Simulation summary

compound & space group & system & method & remark & result \\
\hline
Rh$_{2}$Zn$_{2}$Al$_{7}$ & C2/m, No. 12 & - & r2SCAN & - & Rh 4d PDOS per atom integrated over occupied states 8.6; occupied Rh 4d band center relative to the Fermi level -3.70 eV; Zn 3d PDOS per atom integrated over occupied states 9.9; occupied Zn 3d band center relative to the Fermi level -8.16 eV; Al 3p PDOS per atom integrated over occupied states 2.3; occupied Al 3p band center relative to the Fermi level -4.57 eV \\
Ru2MoGa & Fm-3m & - & r2SCAN & - & minimum Ru–Ga interatomic distance 2.64 Å; minimum Ru–Mo interatomic distance 2.64 Å \\
LaNi$_{2}$Al$_{2}$ & P4/nmm, No. 129 & - & r2SCAN & - & Im ε$_{inter}$ at ħω = 0.5 eV 98; Im ε$_{inter}$ at ħω = 0.75 eV 55; Im ε$_{inter}$ at ħω = 1 eV 33; Im ε$_{inter}$ at ħω = 1.25 eV 22; Im ε$_{inter}$ at ħω = 1.5 eV 18; Im ε$_{inter}$ at ħω = 2 eV 16 \\
MoTeS on HgI2 & - & - & r2SCAN+rVV10 & - & interlayer binding energy per unit area 11.71 meV/Å²; separation between the two sheets 3.449 Å; interface dipole (ID) 0.05 eV \\
distorted perovskite strontium hafnium sulfide & - & - & r2SCAN & - & b-axis hole mass m$_{h}$,b 0.50 m0; hole effective mass along the c axis 0.76 m0; hole mass along the a-axis 0.88 m0 \\
Ta$_{8}$Ru$_{3}$Zn & P4/mmm, No. 123 & using the Zr$_{8}$Ru$_{3}$Zn cell parameters & r2SCAN & - & calculated bandgap energy 0.00 eV \\
ordered Rb$_{0.375}$K$_{0.5}$Li$_{0.125}$I & R-3m, No. 166 & - & r2SCAN+rVV10 & - & average volume of rubidium atoms by Bader partitioning 29.4 Å³; average volume of potassium atoms by Bader partitioning 23.3 Å³; average volume of lithium atoms by Bader partitioning 5.4 Å³; average volume of iodine atoms by Bader partitioning 62.8 Å³ \\
Ba$_{3}$NiON$_{2}$ & P4/mmm, No. 123 & - & r2SCAN & - & mean force-constant self-term for Ba 79 N/m; mean force-constant self-term for Ni 270 N/m; mean force-constant self-term for O 46 N/m; mean force-constant self-term for N 158 N/m \\
Ce$_{3}$NbO$_{4}$S$_{3}$ & Pbam, No. 55 & - & r2SCAN shifted to the HSE06 gap & - & a-axis refractive index at 589 nm 2.32; n$_{b}$(589 nm) 2.33; refractive index along the c axis at 589 nm 2.42 \\
C$_{5}$H$_{10}$N$_{7}$NaO$_{2}$ & P-1, No. 2 & (0 1 1) face, terminated by H (out of NaC$_{3}$H$_{2}$N) over H (out of CH$_{2}$), H (out of HN), CO (out of CNO), N, H, N (out of CNO), N (out of HN), CH (out of CH$_{2}$), NaC$_{3}$HN (out of NaC$_{3}$H$_{2}$N) and HN, from the bulk band edges & r2SCAN+rVV10 & - & surface EA 1.78 eV \\
AlInP$_{2}$(100) [zincblende (110)] covered by SnO$_{2}$(110), lattice match 3 & - & - & r2SCAN+rVV10 with HSE06 band edges & - & E$_{v}$(film) - E$_{v}$(substrate) -2.18 eV; E$_{c}$(film) - E$_{c}$(substrate) -1.51 eV \\
RuCu2Al3 & P-3m1 & - & r2SCAN & - & c-axis resistivity–mean free path product 15.21 10⁻¹⁶ Ω m² \\
ScPd$_{3}$(100)/monoclinic ZrO$_{2}$(111) junction & - & - & r2SCAN+rVV10 & - & shortest film–substrate distance 1.98 Å; dipole-induced potential shift at the interface 0.23 eV \\
K3Pu2SbTe6 & C2/m & - & r2SCAN+rVV10 shifted to the HSE06 gap & - & n(589 nm, E ⊥ ab) 2.61; a-axis refractive index at 589 nm 3.02; n$_{b}$(589 nm) 3.15 \\
Sn3S3Se2Te & R3 & - & LDA & doubtful: the gap is so narrow that the bands may be inverted & average electron effective mass 0.24 m0 \\
cuspidine (Ca$_{4}$Si$_{2}$O$_{7}$F$_{2}$) & - & S$_\text{F}$, 4e site (0.43, 0.51, 0.6) & r2SCAN with HSE06 band edges & - & transition level ε(3+/2+) measured down from the CBM 6.26 eV; transition level ε(2+/1+) measured from the VBM 1.48 eV; transition level ε(2+/1+) measured down from the CBM 4.97 eV; transition level ε(1+/0) measured from the VBM 2.08 eV; transition level ε(1+/0) measured down from the CBM 4.38 eV \\
Ag$_{2}$CdO$_{4}$ & I4$_{1}$/amd, No. 141 & - & r2SCAN shifted to the HSE06 gap & - & calculated energy difference ΔE (absorption onset minus band gap) 0.38 eV; direct optical absorption onset E$_{onset}$ at 10 μm⁻¹ 2.70 eV; α$_{dir}$(589 nm) 0.00 per μm; ideal solar conversion efficiency of a 0.5 micron thick PV cell without phonon-assisted absorption 12.9 % \\
LaPdGe$_{2}$ & Cmcm, No. 63 & (0 0 1) face, 6.6 Å thick film & r2SCAN+D3(BJ) & - & DOS within ~0.2 eV of E$_{F}$ 0.773 states/eV per atom \\
Fe$_{2}$Co$_{3}$Pt$_{2}$ & C2/m, No. 12 & - & PBEsol+DMFT & - & long-time d-shell moment in the paramagnet (maximum over sites) 2.103 μB; maximum instantaneous local moment of a d shell 2.546 μB \\
In$_{4}$Se$_{3}$(100)/AgAlS$_{2}$(110) junction & - & - & r2SCAN+rVV10 & - & work per unit area to separate the interface into two free surfaces 1.06 J/m2; shortest film–substrate distance 2.41 Å; dipole-induced potential shift at the interface 0.00 eV \\
phosgenite-type lead bromocarbonate & - & - & r2SCAN & - & mean net atomic charge of Pb from Bader analysis 1.40 e; mean net atomic charge of C from Bader analysis 2.35 e; mean net atomic charge of O from Bader analysis -1.28 e; mean net atomic charge of Br from Bader analysis -0.66 e \\
zincblende aluminum arsenide & - & V$_\text{As}$–V$_\text{Al}$ & HSE06 & - & metastable transition level ε(0/1−) measured from the VBM 1.34 eV; metastable transition level ε(0/1−) measured down from the CBM 0.75 eV; metastable transition level ε(1−/2−) measured from the VBM 1.05 eV; metastable transition level ε(1−/2−) measured down from the CBM 1.04 eV \\
CoIr$_{3}$ & P4/mmm, No. 123 & - & r2SCAN & - & net spin moment 0.51 Bohr magnetons per atom \\
BaCdO$_{2}$ & Pnma, No. 62 & evaluated at temperature T = 300 K & r2SCAN & - & phonon frequency at 50% of cumulative κ$_{lat}$ (grain size 100 nm) 65 cm^-1; phonon frequency at 90% of cumulative κ$_{lat}$ (grain size 100 nm) 147 cm^-1 \\